langasite-type Sr₃Al₃TaSi₂O₁₄ / r²SCAN / ⟨q_Bader⟩(Sr) 1.68 e / ⟨q_Bader⟩(Al) 2.57 e / ⟨q_Bader⟩(Ta) 3.07 e / ⟨q_Bader⟩(Si) 3.31 e / ⟨q_Bader⟩(O) -1.60 e
amorphous Ti74Nb20Pb6 oxide / r2SCAN+rVV10 (remark: a learned potential made the glass) / harmonic vibrational heat capacity per unit mass at 500 K 0.673 J/g·K / harmonic vibrational heat capacity per unit mass at 600 K 0.698 J/g·K
TmO(OH) (P21/m) / r²SCAN (remark: 4f levels left out) / hull distance 0.0 meV per atom / crystal density 8.08 g/cc
InMoO4F (C2/m), -3% uniaxial strain along [001] / HSE06+BSE / binding energy Eb of the lowest-energy direct exciton 2.165 eV / energy of the lowest optically active exciton 3.879 eV / refractive index n at 589 nm with electron-hole interaction 1.831
Ni5RhCu2 (Immm) / r²SCAN / volume 11 Å^3/atom
monoclinic CsAgPaTe₃ (P2₁/m) / r2SCAN+rVV10 shifted to the HSE06 gap / calculated absorption onset energy minus bandgap 0.21 eV / lowest photon energy with direct absorption coefficient α_dir ≥ 10 μm⁻¹ 2.94 eV / direct contribution to the absorption coefficient at 589 nm 1.2 per μm / theoretical maximum power conversion efficiency of a 0.5 μm thick solar cell from direct absorption 23.6 %
orthorhombic Ba₃In₄ (Immm) / r²SCAN / average atomic basin volume of barium from Bader analysis 33.8 Å3 / average atomic basin volume of indium from Bader analysis 43.5 Å3
tetragonal CeIrSiH (P4/nmm) / r²SCAN / DOS(EF) (with SOC) 0.71 per eV per atom